DFT results

Compound, Space group, Functional, Result
ZrHfAsP, "R3m, No. 160", r2SCAN, unit-cell volume (hexagonal axes) 229.4 Å³; number of formula units Z 3; volume per atom 19.12 Å³
AgScS2, C2, r2SCAN, unit-cell volume 158.4 Å³; number of atoms in the cell 8
BAlP2, P3m1, PET-OMat-S (machine-learned potential), unit-cell volume (Z = 1) 64.57 Å³; volume per atom 16.14 Å³
InPS4, "Cmcm, No. 63", optB86b-vdW, unit-cell volume (24 atoms) 566.4 Å³
ZrNiGe2 (zirconium nickel germanide), "Pmn21, No. 31", RPBE, unit-cell volume 137.4 Å³; number of atoms in the cell 8
RbAgCdTe2, I-4m2, WC, unit-cell volume 312.0 Å³; number of atoms in the cell 10; volume per atom 31.20 Å³
MgBe3Te4, P-43m, r2SCAN, unit-cell volume (Z = 1) 202.9 Å³
SnCdZn2O4 (tin cadmium zinc oxide), "P3m1, No. 156", MACE-MPA-0 (machine-learned potential), unit-cell volume 118.7 Å³; number of formula units Z 1; volume per atom 14.84 Å³
ordered Hf0.25Zr0.75O2, "I-42m, No. 121", SevenNet-0 (machine-learned potential), unit-cell volume 279.2 Å³; number of atoms in the cell 24
SiSn, P3m1, PBEsol, unit-cell volume 160.6 Å³; number of formula units Z 3
spinel CdY2S4, Fd-3m, PBEsol, unit-cell volume 1381 Å³; number of atoms in the cell 56
Al4Ga2P3N3, "P3m1, No. 156", PET-MAD-S 1.6 (machine-learned potential), unit-cell volume 179.8 Å³; number of atoms in the cell 12
intermetallic LiMgSc2Pt2, "P-1, No. 2", PET-MAD-S 1.6 (machine-learned potential), unit-cell volume 106.5 Å³; number of formula units Z 1; volume per atom 17.74 Å³
intermetallic Hf3Ru2Pd, "P-3m1, No. 164", r2SCAN, unit-cell volume 103.5 Å³; number of formula units Z 1
intermetallic AuAg2Sn, "Ama2, No. 40", PBE, unit-cell volume 316.9 Å³; number of atoms in the cell 16
CdNa3OF3, "P4/mmm, No. 123", r2SCAN+rVV10, unit-cell volume 97.84 Å³; number of atoms in the cell 8; volume per atom 12.23 Å³